Calculated properties

- CsCu3O2 [P-3m1], electrons: HSE06 + SOC Seebeck coefficient α for a doping density of 1e+18/cm³ at 300 K -537 μV K⁻¹, Seebeck coefficient α for a doping density of 1e+19/cm³ at 300 K -341 μV K⁻¹, Seebeck coefficient α for a doping density of 1e+20/cm³ at 300 K -167 μV K⁻¹, Seebeck coefficient α for a doping density of 1e+21/cm³ at 300 K -62 μV K⁻¹
- α-iron tetraphosphide, free carriers (electrons): r2SCAN + SOC (remark: The undoped crystal's own electrons and holes change the coefficient by 10 μV/K or more up to 10¹⁸ per cm³ at 900 K, and the second set's often at heavier doping and lower temperature too. Those values hang on the gap, and on giving electrons and holes the same relaxation time. r2SCAN usually makes a gap too narrow) Seebeck coefficient α for a doping density of 1e+18/cm³ at 300 K -533 μV K⁻¹, Seebeck coefficient α for a doping density of 1e+19/cm³ at 300 K -338 μV K⁻¹, Seebeck coefficient α for a doping density of 1e+20/cm³ at 300 K -172 μV K⁻¹
- spinel Sn3N4 [Fd-3m], electrons: HSE06 + SOC Seebeck coefficient α for a doping density of 1e+18/cm³ at 300 K -241 μV K⁻¹, Seebeck coefficient α for a doping density of 1e+19/cm³ at 300 K -86 μV K⁻¹, Seebeck coefficient α for a doping density of 1e+20/cm³ at 300 K -22 μV K⁻¹
- BaAgAlF6 [P312], holes: r2SCAN + SOC (remark: The holes are so heavy that they may hop rather than move in bands, which the calculation assumes) Seebeck coefficient α for a doping density of 1e+18/cm³ at 300 K 815 μV K⁻¹, Seebeck coefficient α for a doping density of 1e+19/cm³ at 300 K 617 μV K⁻¹, Seebeck coefficient α for a doping density of 1e+20/cm³ at 300 K 418 μV K⁻¹, Seebeck coefficient α for a doping density of 1e+21/cm³ at 300 K 220 μV K⁻¹
- La2SiO4Se [Pbcm], holes: HSE06 + SOC Seebeck coefficient α for a doping density of 1e+18/cm³ at 300 K 640 μV K⁻¹, Seebeck coefficient α for a doping density of 1e+19/cm³ at 300 K 442 μV K⁻¹, Seebeck coefficient α for a doping density of 1e+20/cm³ at 300 K 247 μV K⁻¹, Seebeck coefficient α for a doping density of 1e+21/cm³ at 300 K 76 μV K⁻¹
- Li4Sr3Ge2N6 [C2/m], free carriers (electrons): HSE06 + SOC Seebeck coefficient α for a doping density of 1e+18/cm³ at 300 K -363 μV K⁻¹, Seebeck coefficient α for a doping density of 1e+19/cm³ at 300 K -182 μV K⁻¹, Seebeck coefficient α for a doping density of 1e+20/cm³ at 300 K -106 μV K⁻¹, Seebeck coefficient α for a doping density of 1e+21/cm³ at 300 K -39 μV K⁻¹
- KAgSe [P4/nmm], valence-band holes: HSE06 + SOC Seebeck coefficient α for a doping density of 1e+18/cm³ at 300 K 533 μV K⁻¹, Seebeck coefficient α for a doping density of 1e+19/cm³ at 300 K 336 μV K⁻¹, Seebeck coefficient α for a doping density of 1e+20/cm³ at 300 K 152 μV K⁻¹, Seebeck coefficient α for a doping density of 1e+21/cm³ at 300 K 61 μV K⁻¹
- terbium oxytelluride [I4/mmm], free carriers (electrons): r2SCAN + SOC Seebeck coefficient α for a doping density of 1e+18/cm³ at 300 K -646 μV K⁻¹, Seebeck coefficient α for a doping density of 1e+19/cm³ at 300 K -448 μV K⁻¹, Seebeck coefficient α for a doping density of 1e+20/cm³ at 300 K -249 μV K⁻¹, Seebeck coefficient α for a doping density of 1e+21/cm³ at 300 K -62 μV K⁻¹
- BiInO4 [P2/c], holes: r2SCAN + SOC (remark: The undoped crystal's own electrons and holes change the coefficient by 10 μV/K or more up to 10¹⁹ per cm³ at 300 K, up to 10²⁰ at 600 K and up to 10²¹ at 900 K, and the second set's often at heavier doping and lower temperature too. Those values, of which some even have their sign reversed, hang on the gap, and on giving electrons and holes the same relaxation time. r2SCAN usually makes a gap too narrow. HSE06 gives these bands a gap of 1.16 eV) Seebeck coefficient α for a doping density of 1e+18/cm³ at 300 K 105 μV K⁻¹, Seebeck coefficient α for a doping density of 1e+19/cm³ at 300 K 574 μV K⁻¹, Seebeck coefficient α for a doping density of 1e+20/cm³ at 300 K 393 μV K⁻¹, Seebeck coefficient α for a doping density of 1e+21/cm³ at 300 K 203 μV K⁻¹
- ordered In0.25Al0.75Sb [P-43m], free carriers (electrons): HSE06 + SOC Seebeck coefficient α for a doping density of 1e+18/cm³ at 300 K -364 μV K⁻¹, Seebeck coefficient α for a doping density of 1e+19/cm³ at 300 K -182 μV K⁻¹, Seebeck coefficient α for a doping density of 1e+20/cm³ at 300 K -73 μV K⁻¹, Seebeck coefficient α for a doping density of 1e+21/cm³ at 300 K -54 μV K⁻¹
- MgBe2P2 [P-3m1], free carriers (electrons): r2SCAN + SOC Seebeck coefficient α for a doping density of 1e+18/cm³ at 300 K -411 μV K⁻¹, Seebeck coefficient α for a doping density of 1e+19/cm³ at 300 K -220 μV K⁻¹, Seebeck coefficient α for a doping density of 1e+20/cm³ at 300 K -72 μV K⁻¹
- SrAg2GeSeS3 [P1], holes: r2SCAN + SOC (remark: The undoped crystal's own electrons and holes change the coefficient by 10 μV/K or more up to 10¹⁸ per cm³ at 900 K, and the second set's often at heavier doping and lower temperature too. Those values hang on the gap, and on giving electrons and holes the same relaxation time. r2SCAN usually makes a gap too narrow. HSE06 gives these bands a gap of 1.25 eV) Seebeck coefficient α for a doping density of 1e+18/cm³ at 300 K 394 μV K⁻¹, Seebeck coefficient α for a doping density of 1e+19/cm³ at 300 K 204 μV K⁻¹, Seebeck coefficient α for a doping density of 1e+20/cm³ at 300 K 65 μV K⁻¹
- Na2Ba2B10O17(OH)2 [C2], valence-band holes: HSE06 + SOC (remark: The holes are so heavy that they may hop rather than move in bands, which the calculation assumes) Seebeck coefficient α for a doping density of 1e+18/cm³ at 300 K 735 μV K⁻¹, Seebeck coefficient α for a doping density of 1e+19/cm³ at 300 K 537 μV K⁻¹, Seebeck coefficient α for a doping density of 1e+20/cm³ at 300 K 338 μV K⁻¹, Seebeck coefficient α for a doping density of 1e+21/cm³ at 300 K 136 μV K⁻¹
- boron thiophosphate [I222], valence-band holes: HSE06 + SOC Seebeck coefficient α for a doping density of 1e+18/cm³ at 300 K 635 μV K⁻¹, Seebeck coefficient α for a doping density of 1e+19/cm³ at 300 K 437 μV K⁻¹, Seebeck coefficient α for a doping density of 1e+20/cm³ at 300 K 245 μV K⁻¹, Seebeck coefficient α for a doping density of 1e+21/cm³ at 300 K 82 μV K⁻¹
- CaAg6F8 [R-3], free carriers (electrons): HSE06 + SOC Seebeck coefficient α for a doping density of 1e+18/cm³ at 300 K -416 μV K⁻¹, Seebeck coefficient α for a doping density of 1e+19/cm³ at 300 K -225 μV K⁻¹, Seebeck coefficient α for a doping density of 1e+20/cm³ at 300 K -75 μV K⁻¹
- BaDy2PdO5 [P4/mbm], free carriers (electrons): HSE Seebeck coefficient α for a doping density of 1e+18/cm³ at 300 K -723 μV K⁻¹, Seebeck coefficient α for a doping density of 1e+19/cm³ at 300 K -525 μV K⁻¹, Seebeck coefficient α for a doping density of 1e+20/cm³ at 300 K -327 μV K⁻¹, Seebeck coefficient α for a doping density of 1e+21/cm³ at 300 K -138 μV K⁻¹